| Crystal | Space group | Functional | Result |
|---|---|---|---|
| ThLi2Rb2S4 | C2/m | r²SCAN+rVV10 | quadrupole coupling size (Li) 0.045 MHz; highest NQR line (Li) 0.026 MHz; field gradient Vzz (Th) 20.2 ×10²¹ V/m²; field gradient's asymmetry (Th) 0.12; quadrupole coupling size (Th) 1519 MHz; highest NQR line (Th) 454 MHz |
| CuSe4S2Br2 | P-1 | r²SCAN+rVV10 | quadrupole coupling size (S) 45.8 MHz; highest NQR line (S) 23.5 MHz; field gradient Vzz (Br) 25.3 ×10²¹ V/m²; field gradient's asymmetry (Br) 0.11; quadrupole coupling size (Br) 189 MHz; highest NQR line (Br) 94.6 MHz |
| Zn2Ni8As | Immm | DFT-r2SCAN | quadrupole coupling size (As) 79.1 MHz; highest NQR line (As) 39.5 MHz |
| RuNi4Co | C2/m | DFT-r2SCAN | quadrupole coupling size (Ru) 5.55 MHz; highest NQR line (Ru) 1.48 MHz |